Simulation summary

Task: estimate the PBEsol, with independent particles result for L11 NiCu (R-3m) (gap: HSE06, wavelength: 248, period: 100, width: 30, height: 150).
Answer: film's refractive index n at 248 nm 1.98 and film's extinction coefficient k at 248 nm 1.42